Simulation summary

Crystal & Space group & Functional & Magnetization M [μ_B/atom] \\
\hline
Cl6 K1 Mn1 Tl2 & P-1, #2 & r²SCAN+U+rVV10 & 0.4 \\
Cd1 Np4 O12 & C2/m, #12 & r²SCAN+U & 0.0 \\